Q: What does r2SCAN+rVV10 give for La4AsP2N [Cmcm]?
A: The shear modulus is 33.1 GPa, the Young's modulus is 85.4 GPa, the Poisson ratio is 0.29, the density is 5.39 g/cm³, the hydrostatic bulk modulus is 66.5 GPa and the universal anisotropy index is 0.56.